We ran r2SCAN on Al4 Ca3 Ni4 in I$\bar{4}$3m and found that its formation energy relative to the convex hull is 66 meV per atom, its cohesive energy E$_{c}$ is 3.99 eV per atom, its Fermi-level density of states is 0.42 per eV per atom, its γ$_{bare}$ is 10.8 mJ/(mol K²) and its mass per unit volume is 3.84 g/cm^3.

When a (110)-oriented surface of Cr1 O4 Pr1 in I4$_{1}$/amd (5.1 Å film) is calculated with PBEsol+DMFT, the electronic heat capacity coefficient is 38.718 mJ/(mol K²).

When Mg1 S4 V2 in C2/m (on the lattice of MgV2Se4) is calculated with PBEsol+DMFT, the electronic heat capacity coefficient is 34.881 mJ/(mol K²).

We ran PBEsol+DMFT on Al3 Co4 Ni2 in P$\bar{3}$m1 and found that its electronic heat capacity coefficient is 82.197 mJ/(mol K²).

When Ga1 Pd2 Ta1 in P4/mmm is calculated with r2SCAN, the formation energy relative to the convex hull is 92 meV per atom, the cohesive energy E$_{c}$ is 5.17 eV per atom, the Fermi-level density of states is 0.56 per eV per atom, the γ$_{bare}$ is 5.28 mJ/(mol K²), the mass per unit volume is 12.66 g/cm^3 and the E$_{form}$ (SOC) is -0.423 eV per atom.

We ran PBEsol+DMFT on NiAu2 in Cmmm (Amm2 order) and found that its electronic heat capacity coefficient is 11.283 mJ/(mol K²).

We ran r2SCAN+rVV10 on Pt1 Ta1 Te5 in Cmcm and found that its formation energy relative to the convex hull is 0.0 meV per atom, its cohesive energy E$_{c}$ is 4.24 eV per atom, its Fermi-level density of states is 0.20 per eV per atom, its γ$_{bare}$ is 3.29 mJ/(mol K²), its mass per unit volume is 8.52 g/cm^3 and its E$_{form}$ (SOC) is -0.376 eV per atom.

When a (10$\bar{1}$0)-oriented film of In1 Ti3 (about 10 Å thick, with Al for the outermost In) is calculated with PBEsol+DMFT, the electronic heat capacity coefficient is 17.576 mJ/(mol K²).

We ran PBEsol+DMFT on Cr1 Re4 Si3 in I4/mcm and found that its electronic heat capacity coefficient is 16.624 mJ/(mol K²).

When Pd$_{8}$Sb$_{3}$ is calculated with r2SCAN, the (V$_{compound}$ − V$_{elements}$)/V$_{elements}$ is -14.1 %, the formation energy relative to the pure elements is -488 kJ/mol, the energy above the convex hull of competing phases is -7.7 kJ/mol, the Young's modulus of elasticity is 98.0 GPa, the inverse volume compressibility is 146 GPa and the G is 35 GPa.

We ran r2SCAN on Sr2Pt3Sn4Ge in P-4m2 and found that its formation energy relative to the convex hull is 43 meV per atom, its cohesive energy E$_{c}$ is 4.48 eV per atom, its Fermi-level density of states is 0.37 per eV per atom, its γ$_{bare}$ is 8.8 mJ/(mol K²), its mass per unit volume is 9.16 g/cm^3 and its E$_{form}$ (SOC) is -0.702 eV per atom.

When LaMgAuIn in F-43m is calculated with r2SCAN, the formation energy relative to the convex hull is 98 meV per atom, the cohesive energy E$_{c}$ is 3.47 eV per atom, the Fermi-level density of states is 0.37 per eV per atom, the γ$_{bare}$ is 3.52 mJ/(mol K²), the mass per unit volume is 8.03 g/cm^3 and the E$_{form}$ (SOC) is -0.609 eV per atom.